Calculated properties

Crystal; Symmetry; Method; Unit-cell volume (Z = 8) [Å³]
NaTlCl3; Fm-3m; MACE-MPA-0 (machine-learned potential); 1380